| Formula | Space group | Theory | Permittivity at 633 nm (ε1) | Permittivity at 633 nm (ε2) |
|---|---|---|---|---|
| Pd₃GaSb | P2₁/m | r2SCAN meta-GGA | -6.2 | 18 |
| ScPd₇As₂ | I4/mmm | r2SCAN meta-GGA | -0.70 | 28 |
| SrNiRhSn₂ | P4/nmm | r2SCAN meta-GGA | -5.9 | 13 |
| Gd3Ni2 | C2/m | r2SCAN meta-GGA | -2.1 | 18 |
| Fe₉ZnSi₂ | I4/mmm | r2SCAN meta-GGA | 1.0 | 24 |
| Sr2Pd4P3 | I-4m2 | r2SCAN meta-GGA | -1.7 | 14 |
| Sc₄MgRh₂ | R3̄m | r2SCAN meta-GGA | 2.0 | 13 |
| ThBi₂ | P4/nmm | r²SCAN+rVV10 | 12 | 15 |
| Ru₂NbSn | I4/mmm | r2SCAN meta-GGA | 28 | 23 |
| PtAu2Zn6 | Fmmm | r2SCAN meta-GGA | -16 | 15 |
| USnTe | P4/nmm | r²SCAN+rVV10 | 3.4 | 9.7 |
| LiGe | I4₁/amd | r2SCAN meta-GGA | 2.2 | 26 |
| Ca3Pt9B2As | P-3m1 | r2SCAN meta-GGA | -3.3 | 23 |
| W₂MoCr | P4/mmm | r2SCAN meta-GGA | 4.4 | 25 |
| Pt₃Bi₄ | C2/m | r2SCAN meta-GGA | -13 | 22 |
| CaPd₁₂ | P6/mmm | r2SCAN meta-GGA | -9.0 | 18 |
| Y₂HfAl₉ | P4/mmm | r2SCAN meta-GGA | 5.4 | 24 |
| SrPt₃Al₉ | R32 | r2SCAN meta-GGA | 8.1 | 15 |
| Ta₃Nb₄Mo | P4/mmm | r2SCAN meta-GGA | -1.0 | 19 |
| ZrCuIn₂ | P4/mmm | r2SCAN meta-GGA | 12 | 16 |
| CrFe₂Ni | Cmm2 | r2SCAN meta-GGA | -4.9 | 31 |
| Sr₂MgPd₃Sb₄ | P4̄m2 | r2SCAN meta-GGA | 0.25 | 4.6 |
| ScMg₂SnC | P4/mmm | r2SCAN meta-GGA | -2.6 | 9.9 |
| ZrPd₈In₂ | C2/m | r2SCAN meta-GGA | -1.2 | 22 |
| Mg₅Sn₄Bi | P4/mmm | r2SCAN meta-GGA | -5.9 | 12 |
| Co4Pt | I4/m | r2SCAN meta-GGA | -10 | 22 |
| Ca4YTe5 | I4/mmm | r²SCAN+rVV10 | 5.1 | 0.37 |
| V₅Mo₂Rh | I4/mmm | r2SCAN meta-GGA | -6.2 | 30 |
| RhAl₅ | Pmma | r2SCAN meta-GGA | -7.7 | 37 |
| La₂NiIn | P4/mmm | r2SCAN meta-GGA | -2.8 | 24 |
| CoRhCuGe | F-43m | r2SCAN meta-GGA | -3.6 | 16 |
| ScMoMn₄ | F4̄3m | r2SCAN meta-GGA | 5.4 | 26 |